First-principles data

r²SCAN predicts that Li₂CN₂ in I4/mmm, no. 139 has a shear modulus μ of 15.6 GPa, an E-modulus of 42.5 GPa, a lateral contraction ratio ν of 0.37, a theoretical density of 1.54 g cm⁻³, a bulk modulus of 48.3 GPa and a universal anisotropic index of 4.4. In the lab, Li2CN2 (I4/mmm) shows a density of 1.51 g/cm³ (tetragonal).
r2SCAN+U predicts that MoGa₃O₆ in R3̄, no. 148 has a shear modulus μ of 92 GPa and an E-modulus of 243 GPa.
r2SCAN+rVV10 predicts that CH₂B₃N₃ in Pmm2, no. 25 has a shear modulus μ of 78 GPa and an E-modulus of 191 GPa.
r²SCAN gives Cu₂MgBa in P6₃/mmc, no. 194 a shear modulus μ of 13.9 GPa, an E-modulus of 37.3 GPa, a lateral contraction ratio ν of 0.34, a theoretical density of 4.81 g cm⁻³, a bulk modulus of 37.7 GPa and a universal anisotropic index of 0.76.
r²SCAN gives Y₄AsS₃ in Pm3̄m, no. 221 a shear modulus μ of 55.7 GPa, an E-modulus of 140 GPa, a lateral contraction ratio ν of 0.25, a theoretical density of 4.96 g cm⁻³, a bulk modulus of 94.4 GPa and a universal anisotropic index of 1.3.
r²SCAN predicts that Hf3Zr2Mn in Cmmm has a shear modulus μ of 56.5 GPa, an E-modulus of 146 GPa, a lateral contraction ratio ν of 0.29, a theoretical density of 10.4 g cm⁻³, a bulk modulus of 115 GPa and a universal anisotropic index of 0.15.
r2SCAN+U predicts that Bi2MnPdO6 in R3 has a shear modulus μ of 45.3 GPa, an E-modulus of 119 GPa, a lateral contraction ratio ν of 0.32, a theoretical density of 8.69 g cm⁻³, a bulk modulus of 104 GPa and a universal anisotropic index of 0.41.
r2SCAN+rVV10 predicts that C₁₀H₁₁BrClNO₃ in P2₁, no. 4 has a shear modulus μ of 6.2 GPa, an E-modulus of 16.4 GPa, a lateral contraction ratio ν of 0.33, a theoretical density of 1.91 g cm⁻³, a bulk modulus of 14.4 GPa and a universal anisotropic index of 4.5.
r2SCAN+rVV10 predicts that Ba2Bi in I4/mmm has a shear modulus μ of 15.6 GPa, an E-modulus of 38.6 GPa, a lateral contraction ratio ν of 0.24, a theoretical density of 6.04 g cm⁻³, a bulk modulus of 23.9 GPa and a universal anisotropic index of 0.40.
r2SCAN+U predicts that GaIn₂Cu₃O₆ in C2/m, no. 12 has a shear modulus μ of 46 GPa and an E-modulus of 124 GPa.
r2SCAN+U predicts that IrFe₂O₆ in P4₂/mnm, no. 136 has a shear modulus μ of 84.6 GPa, an E-modulus of 222 GPa, a lateral contraction ratio ν of 0.31, a theoretical density of 7.06 g cm⁻³, a bulk modulus of 198 GPa and a universal anisotropic index of 1.7.
r²SCAN gives WNb in Fd3̄m, no. 227 a shear modulus μ of 76.1 GPa, an E-modulus of 207 GPa, a lateral contraction ratio ν of 0.36, a theoretical density of 13.7 g cm⁻³, a bulk modulus of 245 GPa and a universal anisotropic index of 0.55.
r²SCAN predicts that Ga2SiF6 in Pnnm has a shear modulus μ of 5.8 GPa, an E-modulus of 15.4 GPa, a lateral contraction ratio ν of 0.32, a theoretical density of 3.05 g cm⁻³, a bulk modulus of 13.1 GPa and a universal anisotropic index of 1.2.
r²SCAN gives Sc₂Y₄C₃S₃ in C2/c, no. 15 a shear modulus μ of 79.6 GPa, an E-modulus of 194 GPa, a lateral contraction ratio ν of 0.22, a theoretical density of 4.45 g cm⁻³, a bulk modulus of 115 GPa and a universal anisotropic index of 0.04.
r²SCAN predicts that ZnCr₄V₅ in P4/mmm, no. 123 has a shear modulus μ of 54.0 GPa, an E-modulus of 142 GPa, a lateral contraction ratio ν of 0.31, a theoretical density of 6.77 g cm⁻³, a bulk modulus of 125 GPa and a universal anisotropic index of 0.35.
r²SCAN gives RuMo₂V₃ in Cmmm, no. 65 a shear modulus μ of 103 GPa and an E-modulus of 272 GPa.
r²SCAN predicts that Ni5AlP in P4/mmm has a shear modulus μ of 104 GPa and an E-modulus of 267 GPa.
r²SCAN predicts that HgCu₂SiTe₂S₂ in C2, no. 5 has a shear modulus μ of 26.3 GPa, an E-modulus of 69.2 GPa, a lateral contraction ratio ν of 0.32, a theoretical density of 6.01 g cm⁻³, a bulk modulus of 63.5 GPa and a universal anisotropic index of 0.90.
r²SCAN predicts that Ir₂Nb₅Ti in P4̄m2, no. 115 has a shear modulus μ of 106 GPa, an E-modulus of 276 GPa, a lateral contraction ratio ν of 0.30, a theoretical density of 11.1 g cm⁻³, a bulk modulus of 227 GPa and a universal anisotropic index of 0.44.
r2SCAN+rVV10 predicts that tetragonal rutile SnO₂ has a shear modulus μ of 98 GPa and an E-modulus of 256 GPa. In the lab, SnO2 (P42/mnm) shows a shear modulus of 101.67 GPa (rutile, 298 K, Hill average from single-crystal constants, ultrasonic pulse) and a Young's modulus of 233 GPa.
r²SCAN predicts that monoclinic NdAl₃B₄O₁₂ in C2/c, no. 15 has a shear modulus μ of 87.6 GPa, an E-modulus of 229 GPa, a lateral contraction ratio ν of 0.31, a theoretical density of 4.15 g cm⁻³, a bulk modulus of 189 GPa and a universal anisotropic index of 0.57. When NdAl3B4O12 (huntite, R32) is measured, the density is 4.15 g/cm³ (from lattice constants).
r²SCAN predicts that MoNb₂Ge₆ in C222, no. 21 has a shear modulus μ of 120 GPa, an E-modulus of 288 GPa, a lateral contraction ratio ν of 0.20, a theoretical density of 8.38 g cm⁻³, a bulk modulus of 159 GPa and a universal anisotropic index of 0.07.
r2SCAN+rVV10 gives Pt₅Gd₃ in P6̄2m, no. 189 a shear modulus μ of 40 GPa and an E-modulus of 109 GPa.
r²SCAN gives Pt₂Pd₃Ba in P6/mmm, no. 191 a shear modulus μ of 46.5 GPa, an E-modulus of 124 GPa, a lateral contraction ratio ν of 0.34, a theoretical density of 12 g cm⁻³, a bulk modulus of 122 GPa and a universal anisotropic index of 0.65.
r²SCAN gives SrY8 in Fmmm a shear modulus μ of 17.6 GPa, an E-modulus of 45.1 GPa, a lateral contraction ratio ν of 0.28, a theoretical density of 4.18 g cm⁻³, a bulk modulus of 34.5 GPa and a universal anisotropic index of 2.9.
r²SCAN gives BiY₂O₂ in I4/mmm, no. 139 a shear modulus μ of 36 GPa and an E-modulus of 94 GPa.
r²SCAN predicts that Co5Ir3 in C2/c has a shear modulus μ of 115 GPa and an E-modulus of 301 GPa.
r²SCAN gives Sc3MnAl3Si2 in P-62m a shear modulus μ of 77.1 GPa, an E-modulus of 185 GPa, a lateral contraction ratio ν of 0.20, a theoretical density of 3.54 g cm⁻³, a bulk modulus of 102 GPa and a universal anisotropic index of 0.33.
r²SCAN predicts that IrMnSrSi₂ in I4̄m2, no. 119 has a shear modulus μ of 69.8 GPa, an E-modulus of 165 GPa, a lateral contraction ratio ν of 0.18, a theoretical density of 7.31 g cm⁻³, a bulk modulus of 85.7 GPa and a universal anisotropic index of 0.51.
r²SCAN gives ZrNiGa5 in P4/mmm a shear modulus μ of 44.2 GPa, an E-modulus of 117 GPa, a lateral contraction ratio ν of 0.32, a theoretical density of 7.36 g cm⁻³, a bulk modulus of 111 GPa and a universal anisotropic index of 0.51.
r2SCAN+U predicts that Cr₂CuO₆ in P1̄, no. 2 has a shear modulus μ of 36.7 GPa, an E-modulus of 90.1 GPa, a lateral contraction ratio ν of 0.23, a theoretical density of 3.99 g cm⁻³, a bulk modulus of 44.4 GPa and a universal anisotropic index of 2.6.
r²SCAN predicts that Ga₂NiLa₆ in P6̄2m, no. 189 has a shear modulus μ of 13.8 GPa, an E-modulus of 37.2 GPa, a lateral contraction ratio ν of 0.35, a theoretical density of 6.63 g cm⁻³, a bulk modulus of 41.0 GPa and a universal anisotropic index of 1.3.